Calculated properties

| compound | space group | system | theory | remark | result |
|---|---|---|---|---|---|
| luzonite Ga3AlAs4 | P-43m, cubic | - | r²SCAN with HSE06 band edges | - | p-type Fermi-level pinning energy relative to the valence band maximum -0.59 eV; n-type Fermi-level limit below the conduction band edge -0.22 eV |
| orthorhombic BaSrSnO4 (barium strontium tin oxide) | Cmcm, orthorhombic | La(Sr) defect, 1 in 6 | optB88-vdW | doubtful: it includes the strain energy of another functional's geometry | substitutional energy -0.21 eV |
| tetragonal MgTa2O6 (magnesium tantalum oxide) | P42/mnm, tetragonal | V(O) defect, site 8j at 0.3 0.3 0.32 | DD-RSH-CAM | further charges may be stable | (2+/+) thermodynamic transition level above the valence band edge 4.55 eV; (2+/+) thermodynamic transition level below the conduction band edge 1.00 eV; (+/0) thermodynamic transition level above the valence band edge 4.85 eV; (+/0) thermodynamic transition level below the conduction band edge 0.70 eV |
| monoclinic Sr-Ag-Au compound Sr3AgAu3 | C2/m, monoclinic | - | DFT (r2SCAN) | - | ρλ along the worst axis 31.9 ×10⁻¹⁶ Ω m² |
| rhombohedral Hf-Au-Al compound HfAu4Al3 | R-3m, rhombohedral | - | DFT (r2SCAN) | - | ρλ along the worst axis 18.7 ×10⁻¹⁶ Ω m² |
| triclinic LiHg2Cl5 (lithium mercury chloride) | P1, triclinic | - | r²SCAN+rVV10 | - | electron effective mass m_n* (density of states) 0.76 m_e; effective DOS N_c (T = 300 K) 1.7e+19 cm^-3; spacing of the two lowest CBs 1.49 eV; effective mass of holes 2.6 m_e; hole density-of-states effective mass 3.8 m_e; VB effective density of states at 300 K 1.9e+20 cm^-3 |
| monoclinic KNp3O9 (potassium neptunium oxide) | Pm, monoclinic | - | DFT (r2SCAN) | - | E above hull 56 meV atom⁻¹; atomisation energy per atom 6.01 eV/atom; D_calc 6.42 g/cm³; energy of formation including the spin-orbit interaction -3.027 eV/atom |
| hexagonal Ca-Ta-Ir compound Ca2TaIr3 | P63/mmc, hexagonal | - | DFT (r2SCAN) | - | bulk modulus 162 GPa |